DFT results

Formula; Space group; Case; Theory; V/N [A^3/atom]
tetragonal ordered RhPdSb0.5As0.5; P4mm, #99; uniaxial strain ∥ [110]: -2%; MACE-MPA-0 (machine-learned potential); 16.9